DFT results

When PbB₂Se₄ (P2₁/c, monoclinic) is calculated with r2SCAN meta-GGA, the electron density-of-states effective mass is 2.46 m_e, the m*_DOS,h is 1.43 m_e, the smallest splitting between the lowest and next conduction bands near the conduction band minimum is 0.00 eV, the effective electron mass mn* in the direction of lowest mass is 0.32 m_e, the heaviest principal electron mass is 4.81 m_e and the energy of the lowest opposite-spin conduction state above the conduction band minimum is 0.00 eV.